DFT results

hafnium tin oxide (HfSnO4) (space group Cmmm), O vacancy, site 4i at 0 0.31 0 by DD-RSH-CAM (remark: further charges may be stable) -> charge-state transition level (2+/0) referenced to the VBM 3.52 eV, charge-state transition level (2+/0) under the CBM 1.88 eV, charge-state transition level (0/−) referenced to the VBM 5.04 eV, charge-state transition level (0/−) under the CBM 0.37 eV, charge-state transition level (−/2−) referenced to the VBM 5.10 eV, charge-state transition level (−/2−) under the CBM 0.30 eV
NaLiCa2AsP (space group Pm), 2 + 2 superlattice by PBEsol -> low-frequency dielectric constant 10.7